DFT results

Q: What does PBEsol give for RuMoNb2Ta2N6 (space group P-6)?
A: The volume of the unit cell (Z = 1) is 132.6 Å³.